DFT results

r2SCAN gives YRuSi2 in Pnma, no. 62 a mean Y Bader volume of 15.0 Å^3, a mean Ru Bader volume of 19.9 Å^3 and a mean Si Bader volume of 17.2 Å^3.
r²SCAN+rVV10 with HSE06 band edges predicts that trigonal La2O3(0001) covered by rhombohedral Bi2Te2Se(0001) has a band offset VBM(Bi2Te2Se) − VBM(La2O3) of 0.95 eV.
r2SCAN gives ordered Hg0.25Cd0.25Zn0.5S in I-42m, no. 121 a formation energy of -0.73 eV atom⁻¹.
r2SCAN gives ordered Ba0.5Sr0.5AuAs in Pnnm, no. 58 a magnetic moment of 0.00 Bohr magnetons per atom.